Calculated properties

Compound, Space group, Functional, Result
Hg2Zn4S2TeSe3, Cm, MACE-MPA-0 (machine-learned potential), cell volume V (24 atoms) 615.1 Å³; volume per atom 25.63 Å³
Mg3Fe9O15N, R3m, HSE06, cell volume V (hexagonal axes) 892.1 Å³; number of formula units Z 3
Ni14FeTi, P4/mmm, r²SCAN, cell volume V (16 atoms) 173.6 Å³
CuCaSr, P2_1/m, r²SCAN, cell volume V (Z = 2) 202.7 Å³